Simulation summary

r²SCAN+rVV10 predicts that diindium selenide (In₂Se) (No. 194) has an unscreened free-carrier plasma energy ħω_p of 3.38 eV, a minimum unscreened ħω_p over polarizations of 3.31 eV, a lowest plasmon excitation energy of 12.75 eV, a solar energy absorption of an opaque layer of 47 %, a daylight transmittance of a 10 nm film of 16 % and a width of the hyperbolic region of 0.00 eV.
r²SCAN shifted to the HSE06 gap gives half-Heusler TiRhSb (F-43m) a static refractive index n(0) of 3.92, an ε∞ of 15.4, a refractive index at a wavelength of 589 nm of 4.97, a direct absorption onset at α = 1 μm⁻¹ of 2.39 eV, a theoretical energy difference ΔE (absorption onset minus band gap) of 0.91 eV and a direct absorption onset at α = 10 μm⁻¹ of 2.45 eV.